Computed values

According to r2SCAN with HSE06 band edges, Zr on Sc's site in YScO3 (P63cm) (in the growth that favours it most) has an energy of formation for net charge +1 with the electron chemical potential at the VBM of -3.75 eV, an energy of formation for net charge 0 with the electron chemical potential at the VBM of 0.29 eV and an energy of formation for net charge -1 with the electron chemical potential at the VBM of 4.84 eV.
According to r2SCAN with HSE06 band edges, the V$_{N}$ defect in CdCN$_{2}$ (#166) (μ$_{i}$ fixed by the host's decomposition phases) has an energy of formation for net charge +1 with the electron chemical potential at the VBM of -0.31 eV.
At the r2SCAN+rVV10 with HSE06 band edges level, the La$_{Sr}$ defect in Y$_{2}$SrS$_{4}$ (#63) (under the most favorable growth conditions for the defect) (remark: Its formation energy is below zero at every Fermi level, so either the crystal takes up this defect in bulk, or a competing phase that would limit it isn't listed) shows an energy of formation for net charge +1 with the electron chemical potential at the VBM of -2.47 eV and an energy of formation for net charge 0 with the electron chemical potential at the VBM of -0.25 eV.
At the r2SCAN with HSE06 band edges level, Ca on K's site in KH (Fm-3m) (in equilibrium with the phases into which the crystal would decompose) shows an energy of formation for net charge +1 with the electron chemical potential at the VBM of -2.69 eV and an energy of formation for net charge 0 with the electron chemical potential at the VBM of 1.67 eV.
According to r2SCAN with HSE06 band edges, the Al$_{Zn}$ defect in Ga$_{3}$ZnON$_{3}$ (#1) (Wyckoff position 1a at (0.49, 0.5, 0.5), chemical potentials set by the host's decomposition phases) (remark: further charges may be stable) has an energy of formation for net charge +1 with the electron chemical potential at the VBM of -1.21 eV and an energy of formation for net charge 0 with the electron chemical potential at the VBM of 1.37 eV.
According to r2SCAN+rVV10 with HSE06 band edges, P on Si's site in SiSe2 (I4/mcm) (in the growth that favours it most) has an energy of formation for net charge +1 with the electron chemical potential at the VBM of -0.10 eV, an energy of formation for net charge 0 with the electron chemical potential at the VBM of 0.96 eV and an energy of formation for net charge -1 with the electron chemical potential at the VBM of 2.69 eV.
According to r2SCAN+rVV10 with HSE06 band edges, the Mg$_{Al}$ defect in AlMg$_{2}$AgSe$_{4}$ (#121) (under the most favorable growth conditions for the defect) (remark: further charges may be stable) has an energy of formation for net charge +1 with the electron chemical potential at the VBM of 2.03 eV, an energy of formation for net charge 0 with the electron chemical potential at the VBM of 1.14 eV and an energy of formation for net charge -1 with the electron chemical potential at the VBM of 1.90 eV.
At the r2SCAN with HSE06 band edges level, In vacancy in In2(CN2)3 (R-3c) (in equilibrium with the phases into which the crystal would decompose) shows an energy of formation for net charge +1 with the electron chemical potential at the VBM of 5.69 eV, an energy of formation for net charge -1 with the electron chemical potential at the VBM of 7.77 eV, an energy of formation for net charge -2 with the electron chemical potential at the VBM of 8.80 eV and an energy of formation for net charge -3 with the electron chemical potential at the VBM of 11.12 eV.
According to r2SCAN+rVV10 with HSE06 band edges, the V$_{Te}$ defect in SnCdCu$_{2}$Te$_{3}$S (#8) (Wyckoff position 2a at (0.61, 0, 0.19), chemical potentials most favourable to the defect) (remark: further charges may be stable) has an energy of formation for net charge 0 with the electron chemical potential at the VBM of 1.35 eV.
At the r2SCAN with HSE06 band edges level, the Co$_{i}$ defect in TiZrPb$_{2}$O$_{6}$ (#160) (under the most favorable growth conditions for the defect) (remark: further charges may be stable) shows an energy of formation for net charge +4 with the electron chemical potential at the VBM of -4.73 eV, an energy of formation for net charge +3 with the electron chemical potential at the VBM of -4.18 eV, an energy of formation for net charge +2 with the electron chemical potential at the VBM of -2.79 eV and an energy of formation for net charge +1 with the electron chemical potential at the VBM of -0.40 eV.
At the r2SCAN with HSE06 band edges level, Y on Tb's site in Rb2TbYO4 (P-3m1) (in the growth that favours it most) shows an energy of formation for net charge 0 with the electron chemical potential at the VBM of -0.04 eV.
According to r2SCAN with HSE06 band edges, the N$_{S}$ defect in HgCu$_{2}$SiTe$_{2}$S$_{2}$ (#5) (under the most favorable growth conditions for the defect) has an energy of formation for net charge 0 with the electron chemical potential at the VBM of 3.23 eV and an energy of formation for net charge -1 with the electron chemical potential at the VBM of 3.25 eV.
According to r2SCAN with HSE06 band edges, the Si$_{Mg}$ defect in ilmenite-type MgSiO$_{3}$ (under the most favorable growth conditions for the defect) has an energy of formation for net charge +2 with the electron chemical potential at the VBM of -6.10 eV, an energy of formation for net charge 0 with the electron chemical potential at the VBM of 5.03 eV, an energy of formation for net charge -1 with the electron chemical potential at the VBM of 12.21 eV and an energy of formation for net charge -2 with the electron chemical potential at the VBM of 20.05 eV.
According to r2SCAN with HSE06 band edges, Sb on Si's site in Ba2AgSi3 (Fddd) (site 16f at 0.12 0.47 0.12, in the growth that favours it most) has an energy of formation for net charge +1 with the electron chemical potential at the VBM of 0.62 eV and an energy of formation for net charge 0 with the electron chemical potential at the VBM of 0.77 eV.
At the r2SCAN with HSE06 band edges level, Mg on Al's site in Cu3GaAl2Se6 (C2) (site 2b at 0 0.75 0.5, in the growth that favours it most) shows an energy of formation for net charge 0 with the electron chemical potential at the VBM of 0.90 eV and an energy of formation for net charge -1 with the electron chemical potential at the VBM of 0.98 eV.
According to r2SCAN+rVV10 with HSE06 band edges, the F$_{Se}$ defect in CdMgSe$_{2}$ (#115) (under the most favorable growth conditions for the defect) (remark: further charges may be stable) has an energy of formation for net charge +1 with the electron chemical potential at the VBM of -0.07 eV and an energy of formation for net charge -1 with the electron chemical potential at the VBM of 3.75 eV.